Calculated properties

Be1 Hg1 Te2 (No. 8) by HSE06 + spin-orbit coupling => intrinsic S(900 K) along the σ_max axis 219 μV/K, 900 K undoped thermopower along the axis of second-highest σ -545 μV/K, Seebeck coefficient α without doping (third most conductive axis, T = 900 K) 88 μV/K
Ag2 In2 S1 Se3 (No. 5) by r2SCAN + spin-orbit coupling (remark: The undoped crystal's own electrons and holes change the coefficient by 10 μV/K or more up to 10¹⁸ per cm³ at 600 K and up to 10¹⁹ at 900 K, and the second set's often at heavier doping and lower temperature too. Those values, of which some even have their sign reversed, hang on the gap, and on giving electrons and holes the same relaxation time. r2SCAN usually makes a gap too narrow. HSE06 gives these bands a gap of 1.15 eV) => intrinsic S(600 K) along the σ_max axis -363 μV/K, intrinsic S(900 K) along the σ_max axis -264 μV/K, 600 K undoped thermopower along the axis of second-highest σ -415 μV/K, 900 K undoped thermopower along the axis of second-highest σ -284 μV/K, Seebeck coefficient α without doping (third most conductive axis, T = 600 K) -444 μV/K, Seebeck coefficient α without doping (third most conductive axis, T = 900 K) -299 μV/K
ordered InSe0.5S0.5 (No. 160) by HSE06 + spin-orbit coupling => thermopower S (undoped, T = 300 K) -56 μV/K, thermopower S (undoped, T = 600 K) -54 μV/K, thermopower S (undoped, T = 900 K) -67 μV/K
BaCaMgTe3 (Cmcm) by r2SCAN + spin-orbit coupling => Seebeck coefficient along a at zero doping and T = 900 K -533 μV/K, undoped thermopower at 900 K with ∇T along b -448 μV/K
Co1 P1 Ti1 (No. 62) by r2SCAN + spin-orbit coupling (remark: The undoped crystal's own electrons and holes change the coefficient by 10 μV/K or more up to 10²¹ per cm³ at 300 K, up to 10²¹ at 600 K and up to 10²¹ at 900 K, and the second set's often at heavier doping and lower temperature too. Those values, of which some even have their sign reversed, hang on the overlap, and on giving electrons and holes the same relaxation time. r2SCAN can close a real gap. HSE06 gives these bands no gap) => Seebeck coefficient along a at zero doping and T = 300 K 49 μV/K, Seebeck coefficient along a at zero doping and T = 600 K 33 μV/K, Seebeck coefficient along a at zero doping and T = 900 K 11 μV/K, undoped thermopower at 300 K with ∇T along b 6 μV/K, undoped thermopower at 600 K with ∇T along b -4 μV/K, undoped thermopower at 900 K with ∇T along b -4 μV/K
B1 Ca1 N1 Pd1 (No. 129) by r2SCAN + spin-orbit coupling (remark: The undoped crystal's own electrons and holes change the coefficient by 10 μV/K or more up to 10²⁰ per cm³ at 300 K, up to 10²¹ at 600 K and up to 10²¹ at 900 K, and the second set's often at heavier doping and lower temperature too. Those values, of which some even have their sign reversed, hang on the overlap, and on giving electrons and holes the same relaxation time. r2SCAN can close a real gap. HSE06 gives these bands no gap) => Seebeck coefficient along a at zero doping and T = 300 K 4 μV/K, Seebeck coefficient along a at zero doping and T = 600 K 2 μV/K, Seebeck coefficient along a at zero doping and T = 900 K 4 μV/K, Sc (undoped, 300 K) -73 μV/K, Sc (undoped, 600 K) -112 μV/K, Sc (undoped, 900 K) -136 μV/K
As4 Ga2 Mg1 Si1 (No. 121) by r2SCAN + spin-orbit coupling => Seebeck coefficient along a at zero doping and T = 600 K -630 μV/K, Seebeck coefficient along a at zero doping and T = 900 K -429 μV/K, Sc (undoped, 600 K) -500 μV/K, Sc (undoped, 900 K) -318 μV/K
NaNbN2 (R-3m) by r2SCAN + spin-orbit coupling => thermopower S (undoped, T = 600 K) 286 μV/K, thermopower S (undoped, T = 900 K) 146 μV/K